Sr2CaMoO6 [#12] was studied in SevenNet-0+D3(BJ) (machine-learned potential), where its lowest optical phonon at the zone centre (negative if imaginary) equals 69.10 cm⁻¹.
LiGa3Sb2S2 [#115] was studied in TASK, where its computed excess of the least direct gap over the band gap in TASK equals 0.00 eV.
Tc2O3F2 [#2] was studied in r²SCAN (remark: The state that began with all its spins parallel has moments of quite other sizes, and lies 126 meV per spin above this order in r2SCAN, which is far less than in the model. So its spins don't follow the model, and none of these values can be relied on), where its Curie Weiss temperature equals -1160 K.
Ga4Al5 [#65] was studied in r²SCAN, where its shear modulus equals 21.1 GPa, its Young's modulus equals 57.9 GPa, its Poisson ratio equals 0.37, its density equals 4.51 g/cm³, its hydrostatic bulk modulus equals 73.4 GPa and its universal anisotropy index equals 0.80.
H in an interstitial position (H_{i}) in SrMoN3 [#1] (at the defect's most favorable μ limit) was studied in r2SCAN with HSE06 band edges, where its formation energy with Fermi level at valence band top (charge +1) equals -0.02 eV and its formation energy with Fermi level at valence band top (charge 0) equals 1.36 eV.
Cd3HgZn2Te5Se [#8] was studied in HSE06, where its computed band gap equals 1.22 eV.
C2H4N4O3S [#14] was studied in r2SCAN+rVV10 shifted to the HSE06 gap, where its refractive index at long wavelengths equals 1.78, its electronic permittivity equals 3.15, its refractive index at 589 nm equals 1.81, its birefringence at long wavelengths equals 0.446, its birefringence at 589 nm equals 0.484 and its Abbe number equals 30.
Within r²SCAN, MnSc2S4 [Fd-3m] is found to have a formation energy of -1.90 eV per atom.
V2Co9Ga [#123] was studied in r²SCAN, where its quadrupole coupling size (Ga) equals 3.45 MHz and its highest NQR line (Ga) equals 1.73 MHz.
Within r²SCAN, CsCl-type YCd is found to have a bulk modulus of 62 GPa.
Electrons in NH4GaF4 [I4/mcm] was studied in HSE06+SOC, where its Seebeck coefficient at 600 K (doping 1e+18 per cm³) equals -499 μV/K, its Seebeck coefficient at 600 K (doping 1e+19 per cm³) equals -303 μV/K and its Seebeck coefficient at 600 K (doping 1e+20 per cm³) equals -127 μV/K.
Within DD-RSH-CAM, a N dopant on an O site (NO) in Bi2ZnZrO6 [#146] (Wyckoff site 9b, x = 0.1, y = 0.73, z = 0.28) is found to have a transition level above valence band (+1/0) of 1.29 eV, a transition level below conduction band (+1/0) of 3.55 eV, a transition level above valence band (0/-1) of 1.90 eV and a transition level below conduction band (0/-1) of 2.94 eV.
Within r²SCAN, W3Co3N [#227] is found to have an electrons per atom (filled shells, W 5d) of 4.9, a band centre from the Fermi level (filled shells, W 5d) of -3.28 eV, an electrons per atom (filled shells, Co 3d) of 7.7, a band centre from the Fermi level (filled shells, Co 3d) of -2.87 eV, an electrons per atom (filled shells, N 2p) of 4.1 and a band centre from the Fermi level (filled shells, N 2p) of -7.26 eV.
Mn9Al2Si8O24(OH)8 [#2] was studied in r2SCAN+U, where its electrons per atom (filled shells, Si 3p) equals 0.9, its band centre from the valence band top (filled shells, Si 3p) equals -5.93 eV, its electrons per atom (filled shells, O 2p) equals 5.2 and its band centre from the valence band top (filled shells, O 2p) equals -4.36 eV.
Within r2SCAN+SOC, electrons in Ca3BN3 [P4/mmm] (remark: The undoped crystal's own electrons and holes change the coefficient by 10 μV/K or more up to 10¹⁸ per cm³ at 900 K, and the second set's often at heavier doping and lower temperature too. Those values hang on the gap, and on giving electrons and holes the same relaxation time. r2SCAN usually makes a gap too narrow. HSE06 gives these bands a gap of 1.32 eV) is found to have a Seebeck coefficient at 300 K (doping 1e+18 per cm³) of -379 μV/K, a Seebeck coefficient at 300 K (doping 1e+19 per cm³) of -192 μV/K, a Seebeck coefficient at 300 K (doping 1e+20 per cm³) of -59 μV/K and a Seebeck coefficient at 300 K (doping 1e+21 per cm³) of -47 μV/K.
ScHf2Pd3 [#74] was studied in r²SCAN, where its reflectance (450 nm) equals 27 %, its reflectance (550 nm) equals 44 %, its reflectance (633 nm) equals 56 % and its reflectance (650 nm) equals 58 %.
Within HSE06, CsCaCrCl6 [#149] is found to have a computed band gap of 4.29 eV.
Within r²SCAN, zinc indium sulfide [#121] is found to have a bulk modulus of 39 GPa.
InGa4AlP6 [Pmm2] (+1% uniaxial strain along [001]) was studied in B3PW91, where its computed smallest direct gap equals 2.735 eV.
Within r2SCAN+U+rVV10, a BiI3-type ferric chloride(10-14) slab (outermost layer Cl, subsurface FeCl2) is found to have an outer atoms move out from slab middle (Cl) of -0.05 Å.
Within rVV10, Zr2HfS2Se4 [#156] (ε_biax = +1.5% in the (0001) plane, all other strains zero) is found to have an energy relative to the unstrained cell of 4.725 meV/atom and a mean in-plane stress, positive in tension of 2.005 GPa.
Within HSE06, La3MnS6 [#36] is found to have a computed band gap of 0.62 eV.
Within r2SCAN and r2SCAN+rVV10, Ba3GeS5 [#62] is found to have an electronic permittivity of 4.97, an ionic permittivity of 8.42, a refractive index of 2.23, a birefringence of 0.039, a reflectance below the gap of 0.145 and an electronic polarisability of 33.5 Å³ per formula unit.
Within a dielectric-dependent hybrid+SOC, PbSnO3/KTaO3 on KTaO3(001) is found to have a hole barrier from the first layer into the second of 0.569 eV, a computed first layer's gap of 3.183 eV and a computed second layer's gap of 3.775 eV.
ScMnPdPt [#47] was studied in r²SCAN, where its field gradient Vzz (Sc) equals 1.56 ×10²¹ V/m², its field gradient's asymmetry (Sc) equals 0.47, its quadrupole coupling size (Sc) equals 8.31 MHz, its highest NQR line (Sc) equals 1.74 MHz, its field gradient Vzz (Mn) equals 1.92 ×10²¹ V/m² and its field gradient's asymmetry (Mn) equals 0.79.
Within r²SCAN, Ca3Rh [#176] (remark: metallic, and in good metals electrons carry most of the heat) is found to have a bulk over shear modulus of 1.99, a longitudinal sound speed of 3.83 km/s, a transverse sound speed of 2.10 km/s, a mean sound speed of 2.34 km/s, a Debye temperature of 224 K and a minimum lattice thermal conductivity of 0.46 W/(m K).
ZnSnP2(110) [I-42d] on a Si(110) [Fd-3m] substrate was studied in r2SCAN+rVV10 with dielectric-dependent hybrid r2SCAN band edges (remark: not checked against measurements), where its valence offset (film less substrate) equals -0.25 eV and its conduction offset (film less substrate) equals 0.42 eV.
Within HSE06+BSE, Sr2Ag2AsPO8 [#38] (-1% uniaxial strain parallel to [010]) is found to have a binding energy of the lowest direct exciton of 0.872 eV and a refractive index at 589 nm with excitons of 1.867.
Within HSE06, Hg3Be5S7Se [#156] (ε_biax = +2.4% in the (10-10) plane, all other strains zero) is found to have a mean distance to the nearest neighbour of 2.238 Å, a shortest distance from Hg to its first shell of neighbours of 2.506 Å and a longest distance from Hg to its first shell of neighbours of 2.550 Å.
Mg2TiCo5B2 [#127] was studied in r²SCAN, where its magnetic moment equals 0.00 μB per atom.
Within r²SCAN, MgCd2Hg2Se5 [#44] (remark: doubtful) is found to have a mean lattice thermal conductivity at 300 K of 0.993 W/(m K).
Within the study of a defect in DD-RSH-CAM (with r2SCAN+rVV10's lattice and size correction), Pd in an interstitial position (Pd_{i}) in BiIn2GaS6 [#11] is found to have a defect's donor level by DD-RSH-CAM, below the conduction-band bottom of 1.74 eV and a defect's deepest level by DD-RSH-CAM, from the nearer band edge of 1.28 eV.